First-principles data

| crystal | space group | case | method | remark | pair binding energy (Fermi level at the conduction band minimum, positive = bound) [eV] |
|---|---|---|---|---|---|
| α-quartz silica | P3₂21, No. 154 | Zr–K defect pair (Zr_{Si}–Kᵢ) | HSE06 | the host may rearrange around Zr_Si–K_i(-1); Zr_Si–K_i(-1) may not be converged; the host may rearrange around K_i(-1) | 0.13 |